First-principles data

| crystal | space group | functional | result |
|---|---|---|---|
| InCr5S8 | C2/m | r2SCAN meta-GGA | conduction-band effective mass along b 0.82 m_e; electron effective mass at 12° from [101] 3.0 m_e; electron effective mass in a direction tilted 26 degrees from the c axis 16 m_e |
| N2 Sr6 Te3 | I4/mmm, No. 139 | r2SCAN+rVV10 | in-plane electron effective mass m*$_{ab}$ 0.66 m_e; effective electron mass in the c direction 3.1 m_e |
| Cs2 Fe1 S4 Ti1 | Fddd, No. 70 | r2SCAN+rVV10 | electron effective mass along a 5.7 m_e; conduction-band effective mass along b 5.8 m_e |
| NbTe3O9 | Cc | r2SCAN meta-GGA | electron effective mass along a direction 15° from the reciprocal axis c* 1.1 m_e; conduction-band effective mass along b 2.4 m_e; electron m* at 15° relative to the a axis 2.8 m_e |
| Ba1 Ni4 O16 Sr1 V4 | I$\bar{4}$c2, No. 120 | r2SCAN+U | in-plane electron effective mass m*$_{ab}$ 6.2 m_e; effective electron mass in the c direction 19 m_e |
| Fe6O7F5 | Pm | r2SCAN+U | conduction-band effective mass along b 0.76 m_e; m$_e$* along [101] 1.1 m_e; m$_e$* along [10$\bar{1}$] 12 m_e |
| Ba1 Be2 F8 V1 | R$\bar{3}$, No. 148 | r2SCAN+U | in-plane electron effective mass m*$_{ab}$ 0.58 m_e; effective electron mass in the c direction 0.54 m_e |
| As2 K2 Sn1 | Ibam, No. 72 | r2SCAN+rVV10 | conduction-band effective mass along b 1.0 m_e; electron effective mass along a 1.0 m_e; effective electron mass in the c direction 1.3 m_e |
| BaCuCmO$_2$(BO$_3$) | P4bm, No. 100 | r2SCAN meta-GGA | in-plane electron effective mass m*$_{ab}$ 0.70 m_e; effective electron mass in the c direction 43 m_e |
| Ho1 Li1 O8 W2 | P2/c, No. 13 | r2SCAN meta-GGA | conduction-band effective mass along b 3.4 m_e; effective mass of electrons at an angle of 9° to the normal of the (100) plane 5.0 m_e; electron effective mass in a direction tilted 9 degrees from the c axis 12 m_e |
| Cl7 Cs3 Ni1 | P4/mbm, No. 127 | r2SCAN+U+rVV10 | effective electron mass in the c direction 3.5 m_e |
| Rh2 S3 | R$\bar{3}$, No. 148 | r2SCAN meta-GGA | in-plane electron effective mass m*$_{ab}$ 0.90 m_e; effective electron mass in the c direction 0.43 m_e |
| Ba2 O5 Rb1 Ta1 | Immm, No. 71 | r2SCAN meta-GGA | effective electron mass in the c direction 0.94 m_e; conduction-band effective mass along b 1.4 m_e; electron effective mass along a 7.1 m_e |
| KNa2AuS2 | Pnnm | r2SCAN+rVV10 | conduction-band effective mass along b 0.58 m_e; effective electron mass in the c direction 0.65 m_e; electron effective mass along a 1.0 m_e |
| C$_{20}$H$_{32}$MnN$_6$O$_{12}$ | P$\bar{1}$, No. 2 | r2SCAN+rVV10 | effective mass of electrons at an angle of 4° to the normal of the (100) plane 9.0 m_e; electron effective mass at 2° from the b axis 17 m_e |
| Ce1 Cl4 H2 Pu1 | P$\bar{6}$m2, No. 187 | r2SCAN+rVV10 | in-plane electron effective mass m*$_{ab}$ 39 m_e |
| Ba2Sr(PO4)2 | R-3m | r2SCAN meta-GGA | in-plane electron effective mass m*$_{ab}$ 1.2 m_e; effective electron mass in the c direction 1.1 m_e |
| LaY15O24 | C2 | r2SCAN meta-GGA | electron m* at 17° relative to the a axis 0.60 m_e; conduction-band effective mass along b 0.61 m_e; electron effective mass along a direction 17° from the reciprocal axis c* 0.62 m_e |
| F12 K3 Mn2 Rb1 | P$\bar{4}$m2, No. 115 | r2SCAN+U | in-plane electron effective mass m*$_{ab}$ 4.0 m_e |
| Cs1 F7 In2 Zn2 | R32, No. 155 | r2SCAN meta-GGA | in-plane electron effective mass m*$_{ab}$ 0.47 m_e |
| Ag1 Fe1 La1 Mg1 O6 | Pc, No. 7 | r2SCAN+U | electron effective mass along a direction 9° from the reciprocal axis c* 1.2 m_e; conduction-band effective mass along b 1.9 m_e; electron m* at 9° relative to the a axis 3.4 m_e |
| C$_8$H$_{18}$Cl$_4$Si$_2$ | P$\bar{1}$, No. 2 | r2SCAN+rVV10 | electron effective mass at 4° from [101] 0.65 m_e; electron effective mass at 24° from [011] 3.8 m_e; electron effective mass at 26° from [11$\bar{1}$] 7.1 m_e |
| O2 Rb2 Zn1 | P2$_1$/c, No. 14 | r2SCAN meta-GGA | electron m* at 6° relative to the a axis 0.39 m_e; electron mass transverse to that direction 0.43 m_e |
| C$_{12}$H$_{32}$Cl$_2$CuN$_4$O$_8$ | P$\bar{1}$, No. 2 | r2SCAN+rVV10 | electron effective mass along a direction 15° from the reciprocal axis c* 23 m_e |